Formula  Symmetry  Functional  Mean linear expansion coefficient α at 300 K [ppm/K]  Grüneisen coefficient at a temperature of 300 K  Isobaric heat capacity C_p at T = 300 K [J/(mol K)]  Standard entropy at 298.15 K [J/(mol K)]
Cd4TeSe3  P-43m, no. 215  DFT (PBEsol)  4.458  0.487  193.52  354.16